Simulation summary

crystal  space group  system  theory  remark  result
N2TeSe2  C2/m  -  r2SCAN+rVV10  -  computed least direct gap with spin-orbit coupling 1.08 eV
beta-Zr2N2S  -  -  r²SCAN  -  rms displacement along one axis at 0 K (Zr) 0.032 Å; rms displacement along one axis at 0 K (N) 0.051 Å; rms displacement along one axis at 0 K (S) 0.047 Å
PtNiS2  No. 53  -  r2SCAN+rVV10  -  volume 17 Å³ per atom
MnGa2PoO8  Cmmm  -  r2SCAN shifted to the HSE06 gap  -  computed onset above band gap 0.43 eV; onset of direct absorption at 10 per μm 2.67 eV; direct absorption at 589 nm 6.5 per μm; efficiency of an ideal solar cell 0.5 μm thick by direct absorption 21.3 %
C17H11NO  No. 7  -  r2SCAN+rVV10  -  quadrupole coupling size (N) 3.83 MHz; highest NQR line (N) 2.96 MHz
Cd3BeS4  P-43m  -  HSE  -  computed least direct gap 2.76 eV; computed band gap with spin-orbit coupling 2.76 eV
ZnCdMg2S4  No. 8  -  vdW-DF3-opt1  -  volume 22 Å³ per atom
Fr3Hg2F7  I4/mmm  -  r²SCAN  -  distance to the next valence band 0.00 eV
LiMgN2H18B3  No. 176  -  r²SCAN  -  computed band gap 7.0 eV
Ag6SrF8  No. 148  free holes  HSE06 + spin-orbit coupling  The holes are so heavy that they may hop rather than move in bands, which the calculation assumes  Seebeck coefficient at 600 K (doping 1e+18 per cm³) 880 μV/K; Seebeck coefficient at 600 K (doping 1e+19 per cm³) 682 μV/K; Seebeck coefficient at 600 K (doping 1e+20 per cm³) 484 μV/K; Seebeck coefficient at 600 K (doping 1e+21 per cm³) 290 μV/K
AuSe6Cl2  No. 2  -  r2SCAN+rVV10  -  mean Bader basin volume (Au) 22.3 Å³; mean Bader basin volume (Se) 26.4 Å³; mean Bader basin volume (Cl) 28.0 Å³
Bi2Te2O7  No. 12  -  GW (G₀W₀@r2SCAN)  -  computed least direct gap 4.59 eV; quasiparticle weight at valence top 0.77; quasiparticle weight at conduction bottom 0.82; computed band gap with spin-orbit coupling 3.91 eV; computed least direct gap with spin-orbit coupling 4.32 eV